DFT results

- Mg4TeSe2S (P-4m2, no. 115): r2SCANh, of the electrons alone, at long wavelengths birefringence Δn 0.001, refractive index 2.069
- Ca2Si5N8 (Cc, no. 9): r2SCAN, of the electrons alone, at long wavelengths birefringence Δn 0.024, refractive index 2.014
- GaMoO4 (I41md, no. 109): HSE06, on the structure from r2SCAN, of the electrons alone, at long wavelengths birefringence Δn 0.076, refractive index 2.287